Calculated properties

RbKSiSeS2 (space group C2/m) | r²SCAN+rVV10 | quadrupole coupling size (K) 1.84 MHz | highest NQR line (K) 0.922 MHz | field gradient Vzz (Si) -3.34 ×10²¹ V/m² | field gradient's asymmetry (Si) 0.75 | field gradient Vzz (Se) 29.9 ×10²¹ V/m² | field gradient's asymmetry (Se) 0.14
monoclinic La$_2$Si$_2$O$_7$(011) with an orthorhombic ZnSiN$_2$(010) overlayer | r²SCAN+rVV10 with HSE06 band edges | valence offset (film less substrate) 1.05 eV | conduction offset (film less substrate) -1.02 eV
BaCo2Ge2 (space group Fddd) | DFT-r2SCAN | electrons per atom (filled shells, Ge 4p) 3.3 | band centre from the Fermi level (filled shells, Ge 4p) -2.95 eV
Zn$_3$Cu$_7$ (space group #12) | DFT-r2SCAN | reflectance (450 nm) 43 % | reflectance (550 nm) 76 % | reflectance (633 nm) 92 % | reflectance (650 nm) 93 %